Calculated properties

HSE06+SOC run on tarbuttite (zinc hydroxyphosphate), p-type conduction finished: Seebeck coefficient α for a doping density of 1e+18/cm³ at 900 K = 817 μV/K, Seebeck coefficient α for a doping density of 1e+19/cm³ at 900 K = 618 μV/K, Seebeck coefficient α for a doping density of 1e+20/cm³ at 900 K = 420 μV/K, Seebeck coefficient α for a doping density of 1e+21/cm³ at 900 K = 221 μV/K
r²SCAN+SOC run on CuScAs2O7 (space group C2), p-type conduction (remark: The undoped crystal's own electrons and holes change the coefficient by 10 μV/K or more up to 10¹⁹ per cm³ at 600 K and up to 10²⁰ at 900 K, and the second set's often at heavier doping and lower temperature too. Those values, of which some even have their sign reversed, hang on the gap, and on giving electrons and holes the same relaxation time. r2SCAN usually makes a gap too narrow. HSE06 gives these bands a gap of 2.11 eV; The holes are so heavy that they may hop rather than move in bands, which the calculation assumes) finished: Seebeck coefficient α for a doping density of 1e+18/cm³ at 900 K = -302 μV/K, Seebeck coefficient α for a doping density of 1e+19/cm³ at 900 K = -290 μV/K, Seebeck coefficient α for a doping density of 1e+20/cm³ at 900 K = 198 μV/K, Seebeck coefficient α for a doping density of 1e+21/cm³ at 900 K = 210 μV/K